First-principles data

* LiTaO3 (lithium tantalum oxide) (space group R3m): r2SCAN quadrupole coupling size (Ta) 525 MHz, highest NQR line (Ta) 113 MHz, field gradient Vzz (O) 2.29 ×10²¹ V/m², field gradient's asymmetry (O) 0.06, quadrupole coupling size (O) 1.42 MHz, highest NQR line (O) 0.426 MHz
* LaTeO3F (space group P-1), +1% uniaxial strain along [100], other dimensions held: PBEsol lowest optical phonon at the zone centre (negative if imaginary) 35.18 cm⁻¹, mean electronic relative permittivity 3.308, long-wavelength refractive index (mean over directions) 1.819